compound & space group & functional & result \\
\hline
Bi6 O19 Sr4 & I23 & DFT-r2SCAN & calculated minimum direct energy gap 0.72 eV; calculated electronic band gap Eg with SOC included 0.75 eV \\
TiTaO4 & Cmm2 & DFT-HSE06 & high-frequency dielectric constant ε∞ 5.26; n 2.29; linear birefringence 0.226; electronic zero-frequency reflectivity R(0) 0.154; electronic polarizability αe 9.60 Å³ per formula unit \\
F8 K1 Np1 Rb2 & I-4m2 & DFT-r2SCAN & hull distance 3 meV atom⁻¹; cohesive energy Ec 4.54 eV atom⁻¹; mass density 4.50 g/cc; formation energy per atom including spin-orbit coupling -3.407 eV atom⁻¹ \\
MgAg4 & C2/m & DFT-r2SCAN & real part of the dielectric constant at a wavelength of 633 nm -17; imaginary relative permittivity (2nk) at 633 nm 2.5 \\